Simulation summary

Within DFT-PBE, FeSi-type RuSi (space group P2₁3) is found to have a cell volume (8 atoms) of 106.2 Å³.
Within DFT-r2SCAN, Rb2PdF6 (space group Fm-3m) is found to have a cell volume (36 atoms) of 622.4 Å³ and a volume per atom of 17.29 Å³.
Within DFT (LDA), Al₃Co₂Nb (space group P4/mmm) is found to have a cell volume (6 atoms) of 75.63 Å³ and a volume per atom of 12.61 Å³.
SrCu3InTe4 (space group Ama2) was studied in SevenNet-l3i5 (machine-learned potential), where its cell volume (36 atoms) equals 1016 Å³ and its volume per atom equals 28.22 Å³.
Within CHGNet 0.3.0 (machine-learned potential), MnPdTe2 (space group P-3m1) is found to have a cell volume of 89.75 Å³ and a number of formula units Z of 1.
Within PET-MAD-S 1.6 (machine-learned potential), Ge3Sn3Si2 (space group Cm) is found to have a cell volume of 422.1 Å³ and a number of formula units Z of 2.
Within DFT-r2SCAN, NaY2Al7C7 (space group R3m) is found to have a cell volume (hexagonal axes, 51 atoms) of 666.6 Å³.
SSeZn₂ (space group P4̄m2) was studied in CHGNet 0.3.0 (machine-learned potential), where its cell volume (4 atoms) equals 87.17 Å³.
Within r²SCAN+SOC, RhTi₄ (space group R3̄m) is found to have a cell volume (hexagonal axes) of 238.5 Å³, a number of atoms in the cell of 15 and a volume per atom of 15.90 Å³.
Cd₄NTi₂ (space group P3̄m1) was studied in DFT-r2SCAN, where its cell volume equals 118.8 Å³, its number of atoms in the cell equals 7 and its volume per atom equals 16.97 Å³.
SnSe2 (space group R-3m) was studied in r²SCAN+D3(BJ), where its cell volume (hexagonal axes, 9 atoms) equals 240.5 Å³.
Au₂NTa₂ (space group P3̄m1) was studied in DFT-r2SCAN, where its cell volume (Z = 1) equals 76.45 Å³.